Simulation summary

compound  symmetry  theory  remark  c-axis component of the lattice thermal conductivity tensor at room temperature [W m-1 K-1]
Cd3HgZn3Se7  R3m  PBEsol  doubtful  1.152